According to r2SCAN+rVV10, ZrSi2S6 [P2/m, no. 10] has a unit cell volume (Z = 6) of 1415 Å³.
According to PET-OMat-S (machine-learned potential), Zn8Ag2AuCu3 [Pm, no. 6] has a cell volume of 216.9 Å³, a number of atoms in the cell of 14 and a volume per atom of 15.49 Å³.